First-principles data

When InGaAl5P7 (R3m, No. 160) (+2% equibiaxial strain in (0001), other strain components zero) is calculated with r2SCAN+rVV10, the effective mass of electrons is 0.35 m_0.
When NaAg2BiBrCl5 (P1, No. 1) is calculated with PBEsol, the effective mass of electrons is 1.14 m_0.
We ran r2SCAN+rVV10 on FrCuPuSe3 (Cmcm) and found that its effective mass of electrons is 9.70 m_0.
When KGeON (Pca21) is calculated with r2SCAN, the effective mass of electrons is 0.37 m_0.
We ran r2SCAN+D3(BJ) on C46H54Si2 (P-1) (at 2 GPa) and found that its effective mass of electrons is 2.83 m_0.
We ran r2SCAN+U on La5Mo2O12 (P1, No. 1) and found that its effective mass of electrons is 11.00 m_0.
We ran r2SCAN on Sb2SO6 (Ccce) and found that its effective mass of electrons is 0.63 m_0.
When Na2PbHfCl8 (P2/m, No. 10) is calculated with r2SCAN+rVV10, the effective mass of electrons is 1.90 m_0.
When a 2D slab of Sn2S3Se is calculated with r2SCAN-L, the effective mass of electrons is 0.38 m_0.
When MgP4O6Cl10 (P-1, No. 2) is calculated with r2SCAN+rVV10, the effective mass of electrons is 15.00 m_0.
We ran HLE16 on Al2SeS (P2/m, No. 10) (remark: doubtful) and found that its effective mass of electrons is 0.86 m_0.
We ran rVV10 on C4H9NO2Se (P-1, No. 2) (at 6 GPa) (remark: doubtful: the cell isn't fully relaxed) and found that its effective mass of electrons is 4.86 m_0.
When Li5AlCl8 (Cmmm, No. 65) is calculated with r2SCAN, the effective mass of electrons is 0.99 m_0.
We ran PBEsol on SrNa2S2 (I4/mmm, No. 139) and found that its effective mass of electrons is 0.24 m_0.
When MgCu2SiSeTe3 (Cm, No. 8) is calculated with mBEEF (remark: doubtful), the effective mass of electrons is 0.16 m_0.
When Gd2V2O7 (C2, No. 5) is calculated with r2SCAN+U, the effective mass of electrons is 5.10 m_0.
When YTaIr2Sb2 (Pmn2_1, No. 31) is calculated with r2SCAN, the effective mass of electrons is 0.78 m_0.
We ran SOGGA on Al5As2Sb3 (R3m, No. 160) and found that its effective mass of electrons is 0.11 m_0.
We ran r2SCAN+rVV10 on hafnium triselenide (Cmcm, No. 63) and found that its effective mass of electrons is 0.35 m_0.
When NaCaSb (F-43m) is calculated with MS2, the effective mass of electrons is 0.52 m_0.
When C14H20O5 (P2_1, No. 4) is calculated with r2SCAN+rVV10, the effective mass of electrons is 4.30 m_0.
When rubidium dibromoiodide (P6_3/mmc, No. 194) is calculated with r2SCAN+rVV10, the effective mass of electrons is 0.93 m_0.
When Na2PtC6N6 (P-31m, No. 162) is calculated with r2SCAN (remark: doubtful: the result may have an error that comes from the set-up or the analysis), the effective mass of electrons is 3.44 m_0.
We ran r2SCAN+rVV10 on Tl2UBr5Cl (I4mm, No. 107) and found that its effective mass of electrons is 16.00 m_0.
When BaTiSiO5 (C2/c) is calculated with r2SCAN, the effective mass of electrons is 2.20 m_0.
When Zn2MnSbO6 (P1, No. 1) is calculated with r2SCAN+U, the effective mass of electrons is 3.70 m_0.
We ran PBEsol on Cd3Mg4S6Se (R3m, No. 160) and found that its effective mass of electrons is 0.19 m_0.
We ran r2SCAN+rVV10 on Rb4Ga2S5 (P-1) and found that its effective mass of electrons is 0.36 m_0.
We ran r2SCAN on NaBiB2O5 (C2, No. 5) and found that its effective mass of electrons is 0.96 m_0.
When Cs3VO2S2 (Imm2, No. 44) is calculated with r2SCAN (remark: doubtful), the effective mass of electrons is 2.42 m_0.
When C26H34N2O4 (P1) is calculated with r2SCAN+rVV10, the effective mass of electrons is 17.00 m_0.
We ran r2SCAN+rVV10 on LiHI3 (P-1, No. 2) and found that its effective mass of electrons is 3.90 m_0.